With DFT (PBEsol), we obtain for In2GaAlSe6 (space group P-6m2) a cell volume V of 243.3 Å³, a number of formula units Z of 1 and a volume per atom of 24.33 Å³.

Calculations on CsCl-type KH with DFT (PBEsol) yield a cell volume V of 37.15 Å³ and a number of formula units Z of 1.